Computed values

optB86b-vdW run on orthorhombic ThSbI (space group Pmmn, No. 59) finished: total spin moment = 0.00 μB/formula unit
PBE run on hexagonal Zr₂InN (space group P6₃/mmc, No. 194) finished: total spin moment = 0.00 μB/formula unit
r2SCAN+rVV10 run on monoclinic Os₂O₃F₇ (space group P2₁/c, No. 14) finished: total spin moment = 1.50 μB/formula unit
r2SCAN run on triclinic Mn₁₂P₂₃S (space group P1, No. 1) (remark: the magnetic order is undecided) finished: total spin moment = 0.31 μB/formula unit
r2SCAN+rVV10 run on KTl4In5Se10 (space group I4/mcm) finished: total spin moment = 0.00 μB/formula unit
r2SCAN+rVV10 run on layered LiVO2 (space group R-3m) finished: total spin moment = 0.00 μB/formula unit
optB88-vdW run on orthorhombic Ti₂WCo₃Ge₃ (space group Amm2, No. 38) (remark: another spin order may be lower) finished: total spin moment = 0.89 μB/formula unit
PBE run on Mn2Co3Ni3 (space group P-4m2) (remark: doubtful; another spin order may be lower) finished: total spin moment = 10.14 μB/formula unit
r2SCAN+rVV10 run on ZnSbCl7 (space group P-1) finished: total spin moment = 0.00 μB/formula unit
r2SCAN+rVV10 run on CsLi3Mn4Sb4 (space group I4mm) finished: total spin moment = 0.00 μB/formula unit
r2SCAN run on monoclinic LiAl₃O(BO₄)(BO₃) (space group P2₁/m, No. 11) finished: total spin moment = 0.00 μB/formula unit
LDA run on rhombohedral NaY₂FeO₆ (space group R-3, No. 148) (remark: another spin order may be lower) finished: total spin moment = 3.0 μB/formula unit
r2SCAN run on GdIn2O4 (space group P21/m) (remark: the magnetic order is undecided) finished: total spin moment = 1.40 μB/formula unit
LDA run on CuAu-I-type NiMn (remark: other calculations of this phase find no net moment) finished: total spin moment = 4.16 μB/formula unit
r2SCAN run on L12 FeNi₃ (space group Pm-3m, No. 221) finished: total spin moment = 5.31 μB/formula unit
r2SCAN run on bismuth iridate pyrochlore finished: total spin moment = 0.00 μB/formula unit